Simulation summary

rock-salt FRb(210) surface, top layer FRb, then FRb by r2SCAN -> surface energy 0.31 J/m2
GaAl4Sb5 in I-4, (101) surface by r2SCAN+rVV10 -> surface energy 0.82 J/m2
Ga4GeSb2Se(110) surface in I-42m, no. 121 by r2SCAN+rVV10 -> surface energy 0.69 J/m2
Pt5SbSe3(012) surface in Pc, no. 7 by r2SCAN -> surface energy 0.93 J/m2